Simulation summary

crystal  symmetry  theory  R(450 nm) [%]  R(550 nm) [%]  R(633 nm) [%]  R(650 nm) [%]
Th6CoTl2  P-62m  DFT-r2SCAN  65  70  69  70
Ni5Sb3Y  Cmcm, orthorhombic  DFT-r2SCAN  44  48  51  50